First-principles data

SnMnS3 (space group Pnma) / r²SCAN+rVV10 / Mn root mean square displacement (1D RMSD) at 0 K 0.044 Å / Sn root mean square displacement (1D RMSD) at 0 K 0.049 Å / S root mean square displacement (1D RMSD) at 0 K 0.054 Å
fergusonite LuNbO4 (space group C2/c) / DFT (r2SCAN) / Lu root mean square displacement (1D RMSD) at 0 K 0.030 Å / Nb root mean square displacement (1D RMSD) at 0 K 0.032 Å / O root mean square displacement (1D RMSD) at 0 K 0.055 Å
Ni3(PO4)2·8H2O (space group C2/m) / r²SCAN+U+rVV10 / Ni root mean square displacement (1D RMSD) at 0 K 0.041 Å / H root mean square displacement (1D RMSD) at 0 K 0.131 Å / P root mean square displacement (1D RMSD) at 0 K 0.040 Å / O root mean square displacement (1D RMSD) at 0 K 0.061 Å
Co2Nb3Si (space group Fd-3m) / DFT (r2SCAN) / Nb root mean square displacement (1D RMSD) at 0 K 0.037 Å / Co root mean square displacement (1D RMSD) at 0 K 0.039 Å / Si root mean square displacement (1D RMSD) at 0 K 0.045 Å
V2ZrSe4 (space group Cm) / DFT (r2SCAN) / Zr root mean square displacement (1D RMSD) at 0 K 0.038 Å / V root mean square displacement (1D RMSD) at 0 K 0.045 Å / Se root mean square displacement (1D RMSD) at 0 K 0.040 Å
K2CaSi2O8C (space group P6322) / DFT (r2SCAN) / K root mean square displacement (1D RMSD) at 0 K 0.059 Å / Ca root mean square displacement (1D RMSD) at 0 K 0.048 Å / Si root mean square displacement (1D RMSD) at 0 K 0.042 Å / C root mean square displacement (1D RMSD) at 0 K 0.053 Å / O root mean square displacement (1D RMSD) at 0 K 0.065 Å
FeCuAsO6 (space group C2/c) / r²SCAN+U / Cu root mean square displacement (1D RMSD) at 0 K 0.042 Å / Fe root mean square displacement (1D RMSD) at 0 K 0.035 Å / As root mean square displacement (1D RMSD) at 0 K 0.033 Å / O root mean square displacement (1D RMSD) at 0 K 0.052 Å
CsK2Yb(PO4)2 (space group P-3m1) / DFT (r2SCAN) / Cs root mean square displacement (1D RMSD) at 0 K 0.046 Å / K root mean square displacement (1D RMSD) at 0 K 0.062 Å / Yb root mean square displacement (1D RMSD) at 0 K 0.031 Å / P root mean square displacement (1D RMSD) at 0 K 0.040 Å / O root mean square displacement (1D RMSD) at 0 K 0.067 Å
NpPS4 (space group I41/acd) / DFT (r2SCAN) / Np root mean square displacement (1D RMSD) at 0 K 0.034 Å / P root mean square displacement (1D RMSD) at 0 K 0.047 Å / S root mean square displacement (1D RMSD) at 0 K 0.056 Å
Ba3OSe2 (space group C2/c) / r²SCAN+rVV10 / Ba root mean square displacement (1D RMSD) at 0 K 0.044 Å / O root mean square displacement (1D RMSD) at 0 K 0.064 Å / Se root mean square displacement (1D RMSD) at 0 K 0.050 Å
Nd2O2Te (space group I4/mmm) / DFT (r2SCAN) / Nd root mean square displacement (1D RMSD) at 0 K 0.033 Å / O root mean square displacement (1D RMSD) at 0 K 0.054 Å / Te root mean square displacement (1D RMSD) at 0 K 0.042 Å
LaH6P3O6 (space group P-1) / DFT (r2SCAN) / La root mean square displacement (1D RMSD) at 0 K 0.036 Å / H root mean square displacement (1D RMSD) at 0 K 0.143 Å / P root mean square displacement (1D RMSD) at 0 K 0.055 Å / O root mean square displacement (1D RMSD) at 0 K 0.069 Å
Rh4GaLiO8 (space group F-43m) / DFT (r2SCAN) / Li root mean square displacement (1D RMSD) at 0 K 0.082 Å / Ga root mean square displacement (1D RMSD) at 0 K 0.035 Å / Rh root mean square displacement (1D RMSD) at 0 K 0.029 Å / O root mean square displacement (1D RMSD) at 0 K 0.050 Å
SnMg2F6 (space group P-31m) / DFT (r2SCAN) / Mg root mean square displacement (1D RMSD) at 0 K 0.053 Å / Sn root mean square displacement (1D RMSD) at 0 K 0.042 Å / F root mean square displacement (1D RMSD) at 0 K 0.069 Å
NaNd2RuO6 (space group P21/c) / DFT (r2SCAN) / Na root mean square displacement (1D RMSD) at 0 K 0.055 Å / Nd root mean square displacement (1D RMSD) at 0 K 0.034 Å / Ru root mean square displacement (1D RMSD) at 0 K 0.030 Å / O root mean square displacement (1D RMSD) at 0 K 0.057 Å
MoYN3 (space group P21/m) / DFT (r2SCAN) / Y root mean square displacement (1D RMSD) at 0 K 0.036 Å / Mo root mean square displacement (1D RMSD) at 0 K 0.031 Å / N root mean square displacement (1D RMSD) at 0 K 0.056 Å
AgScPo2 (space group P-3m1) / r²SCAN+rVV10 / Sc root mean square displacement (1D RMSD) at 0 K 0.053 Å / Ag root mean square displacement (1D RMSD) at 0 K 0.054 Å / Po root mean square displacement (1D RMSD) at 0 K 0.036 Å
MoBr3 (space group P63/mcm) / r²SCAN+U+rVV10 / Mo root mean square displacement (1D RMSD) at 0 K 0.042 Å / Br root mean square displacement (1D RMSD) at 0 K 0.051 Å
NiCaF6 (space group R-3) / r²SCAN+U / Ca root mean square displacement (1D RMSD) at 0 K 0.055 Å / Ni root mean square displacement (1D RMSD) at 0 K 0.041 Å / F root mean square displacement (1D RMSD) at 0 K 0.070 Å
BaPH (space group R3m) / DFT (r2SCAN) / Ba root mean square displacement (1D RMSD) at 0 K 0.042 Å / P root mean square displacement (1D RMSD) at 0 K 0.061 Å / H root mean square displacement (1D RMSD) at 0 K 0.164 Å
MnBiCa2O6 (space group Cmc21) / r²SCAN+U / Ca root mean square displacement (1D RMSD) at 0 K 0.050 Å / Bi root mean square displacement (1D RMSD) at 0 K 0.031 Å / Mn root mean square displacement (1D RMSD) at 0 K 0.040 Å / O root mean square displacement (1D RMSD) at 0 K 0.062 Å
BaP3 (space group P21/c) / r²SCAN+rVV10 / Ba root mean square displacement (1D RMSD) at 0 K 0.042 Å / P root mean square displacement (1D RMSD) at 0 K 0.054 Å
Rb2CrO4 (space group Pnma) / DFT (r2SCAN) / Rb root mean square displacement (1D RMSD) at 0 K 0.053 Å / Cr root mean square displacement (1D RMSD) at 0 K 0.045 Å / O root mean square displacement (1D RMSD) at 0 K 0.076 Å
AlLaTe3 (space group C2/m) / r²SCAN+rVV10 / La root mean square displacement (1D RMSD) at 0 K 0.039 Å / Al root mean square displacement (1D RMSD) at 0 K 0.056 Å / Te root mean square displacement (1D RMSD) at 0 K 0.042 Å